First-principles data

| formula | symmetry | theory | calculated band gap in the presence of spin-orbit coupling [eV] |
|---|---|---|---|
| TlPdCe | P-62m | r2SCAN | 0.00 |
| GaSc3K4O8 | R-3m | HSE06 | 4.94 |
| BaTiTe3 | P63/mmc | HSE06 | 0.00 |
| Pt2BaSi2 | C2/c | r2SCAN | 0.00 |
| La6As2TeS3 | C2/m | HSE06 | 0.00 |
| CaSn5Br12 | C2/m | r2SCAN+rVV10 | 2.27 |
| BiIn2As | P-4m2 | r2SCAN+rVV10 | 0.00 |
| HfNTe | Pmmn | HSE06 | 0.00 |